First-principles data

r2SCAN meta-GGA gives La3Ni2Si4 in C2/m an ε$_{2}$^inter(0.5 eV) of 57, an ε$_{2}$^inter(0.75 eV) of 43, an ε$_{2}$^inter(1 eV) of 29, an ε$_{2}$^inter(1.25 eV) of 22, an ε$_{2}$^inter(1.5 eV) of 19 and an ε$_{2}$^inter(2 eV) of 16.
PBEsol+DMFT gives inverse Heusler Mn2NiGa in F-43m a largest screened d-shell local moment in the paramagnetic phase of 3.527 μ_B and a largest instantaneous d-electron local moment of 3.690 μ_B.
r²SCAN and r²SCAN+rVV10 predicts that MgIn$_{2}$Se$_{2}$S$_{2}$ in R$\bar{3}$m has a static k value of 10.
r2SCAN meta-GGA gives W$_{4}$Mo in I4/m a single-crystal elastic constant C16 of -15.4 GPa.